Computed values

[phonons at Γ and the response to a field (r2SCAN+rVV10)] Zn3SeS2 (Fdd2, No. 43): static permittivity, as AMSET was given it = 8.7, polar phonon's effective energy = 39 meV
[phonons at Γ and the response to a field (r2SCAN+rVV10)] Zn2CaTe3 (Cc, No. 9): static permittivity, as AMSET was given it = 9.4, polar phonon's effective energy = 24 meV